Computed values

| compound | space group | functional | result |
|---|---|---|---|
| Ti3Rh4In | Pmma | r²SCAN | occupation n_5p per In atom 2.4; band center ε_5p − E_F of occupied In states -3.75 eV |
| GdCrTeO6 | P-31c, no. 163 | r2SCAN+U | occupation n_5s per Te atom 0.7; DOS-weighted average of E − E_VBM over occupied Te 5s states -9.88 eV; occupation n_5p per Te atom 1.2; DOS-weighted average of E − E_VBM over occupied Te 5p states -6.09 eV; occupation n_2p per O atom 5.0; DOS-weighted average of E − E_VBM over occupied O 2p states -3.18 eV |
| FeTaTe4 | Pmn21 | r2SCAN+rVV10 | occupation n_3d per Fe atom 6.9; band center ε_3d − E_F of occupied Fe states -2.54 eV; occupation n_5d per Ta atom 4.1; band center ε_5d − E_F of occupied Ta states -2.85 eV; occupation n_5s per Te atom 1.8; band center ε_5s − E_F of occupied Te states -11.65 eV |
| K3Tl3PbO8 | R-3m | r²SCAN | occupation n_3p per K atom 5.9; DOS-weighted average of E − E_VBM over occupied K 3p states -12.03 eV; occupation n_6s per Tl atom 0.8; DOS-weighted average of E − E_VBM over occupied Tl 6s states -4.73 eV; occupation n_6p per Tl atom 0.7; DOS-weighted average of E − E_VBM over occupied Tl 6p states -2.30 eV |
| K3NaZn2Sn2 | Pm, no. 6 | r²SCAN | occupation n_5p per Sn atom 4.0; DOS-weighted average of E − E_VBM over occupied Sn 5p states -1.29 eV |
| BaIrPd2Ga4 | R-3m, no. 166 | r²SCAN | occupation n_4s per Ga atom 1.2; band center ε_4s − E_F of occupied Ga states -6.60 eV; occupation n_4p per Ga atom 2.2; band center ε_4p − E_F of occupied Ga states -3.48 eV |
| Ti3RhIr2 | P4/mmm, no. 123 | r²SCAN | occupation n_3d per Ti atom 2.8; band center ε_3d − E_F of occupied Ti states -2.80 eV; occupation n_4d per Rh atom 8.3; band center ε_4d − E_F of occupied Rh states -3.36 eV; occupation n_5d per Ir atom 8.0; band center ε_5d − E_F of occupied Ir states -3.75 eV |
| Ag3Zn | P4/mmm, no. 123 | r²SCAN | occupation n_4d per Ag atom 9.9; band center ε_4d − E_F of occupied Ag states -5.00 eV; occupation n_3d per Zn atom 10; band center ε_3d − E_F of occupied Zn states -7.82 eV |
| La2Pt3AgGe4 | P-4m2 | r²SCAN | occupation n_4d per Ag atom 9.7; band center ε_4d − E_F of occupied Ag states -5.36 eV; occupation n_4s per Ge atom 1.4; band center ε_4s − E_F of occupied Ge states -9.03 eV; occupation n_4p per Ge atom 2.8; band center ε_4p − E_F of occupied Ge states -3.48 eV |
| C13H19F2NO5 | P-1, no. 2 | r2SCAN+rVV10 | occupation n_2p per C atom 2.7; DOS-weighted average of E − E_VBM over occupied C 2p states -4.76 eV; occupation n_1s per H atom 0.7; DOS-weighted average of E − E_VBM over occupied H 1s states -5.19 eV; occupation n_2p per O atom 4.6; DOS-weighted average of E − E_VBM over occupied O 2p states -3.85 eV |
| V2MoO8 | Cm | r2SCAN+rVV10 | occupation n_3d per V atom 2.9; DOS-weighted average of E − E_VBM over occupied V 3d states -3.38 eV; occupation n_4d per Mo atom 3.3; DOS-weighted average of E − E_VBM over occupied Mo 4d states -4.63 eV; occupation n_2p per O atom 4.7; DOS-weighted average of E − E_VBM over occupied O 2p states -2.58 eV |
| Ru5Ir | Cm, no. 8 | r²SCAN | occupation n_4d per Ru atom 7.1; band center ε_4d − E_F of occupied Ru states -3.35 eV; occupation n_5d per Ir atom 7.8; band center ε_5d − E_F of occupied Ir states -4.10 eV |